We ran r²SCAN on MnPd3Zn12 [P4/mmm] and found that its E_f is -0.29 eV atom⁻¹.
When Ni3PdSi4 [P21/m] is calculated with r²SCAN, the incompressibility is 176 GPa.
We ran r²SCAN on Ba2CuPt3Zn4 [P-4m2] and found that its V/N is 20.6 A^3/atom.
We ran r²SCAN on NbO8P2Pb [C2/m] (on the lattice of BaNbP2O8) and found that its lowest zone-center optical phonon frequency (negative if imaginary) is -57.99 1/cm.
We ran r²SCAN on AgGe2Sr [Pnma] and found that its nearest-neighbour spacing d(Ge–Ge) is 2.50 Å, its Ag–Ge nearest-neighbor distance is 2.68 Å and its Sr–Ge nearest-neighbor distance is 3.24 Å.
We ran HSE06+D3 on C6H6In2F2O4 [P-1] and found that its CBM effective mass is 0.99 m_0.
Experiment gives BaF4Pd (KBrF4 type, I4/mcm) a density of 5.17 g/cm³ (pycnometry). When BaF4Pd [Fddd] is calculated with r²SCAN, the convex hull distance ΔE_hull is 75 meV per atom, the cohesive energy per atom is 4.35 eV atom⁻¹ and the density is 5.17 g/cm3.
We ran r2SCAN+rVV10 with HSE06 band edges on a V_{Pb} center in Pb2Te3 [C2/c] (in the growth that favours it most) (remark: further charges may be stable) and found that its defect formation energy with EF halfway between the VBM and CBM is -0.15 eV.
When H_{i}–F_{O} in zircon-type HfO4Si is calculated with HSE06 (remark: some electrons of F_O–H_i(-4) may be the host's own), the total magnetisation (charge state -4) is 0 μB.
When CaLa2Mn3O9 [P-3c1] is calculated with r2SCAN+U, the free-carrier plasma frequency is 2.92 eV, the square root of the mean-square Fermi velocity is 6.39 ×10⁵ m/s, the figure of merit ρ0λ is 38.0 ×10⁻¹⁶ Ω m², the smallest principal plasma frequency is 2.89 eV, the ħω_p (max) is 2.97 eV and the resistivity scaling figure of merit ρλ for the best axis is 36.4 ×10⁻¹⁶ Ω m².
When the SrPd5 (10-10)/AgGaSe2 (110) interface is calculated with r2SCAN+rVV10 (remark: this method failed a lab check: work of separation), the work of separation (WoS) is 2.25 J/m².
When Ca5Hg3 [I4/mcm] is calculated with r²SCAN, the DOS(EF) is 0.80 per eV per atom.